PBEsol run on orthorhombic TiPt2 [Cmmm] (remark: without LO-TO splitting) finished: highest Γ-point phonon frequency = 279 1/cm
PET-OMAD-S (machine-learned potential) run on monoclinic Ta4AsP3 [C2] finished: atomic volume = 15.9 Å³ per atom
PBE run on B2 rhodium aluminide [Pm-3m] finished: theoretical energy gap = 0.00 eV
HSE06 run on monoclinic LiMg2AgC6 [Cm] finished: theoretical energy gap = 3.50 eV